[HSE06] tetragonal CaCdGe2N4 [#82]: unit-cell volume (Z = 2) = 211.4 Å³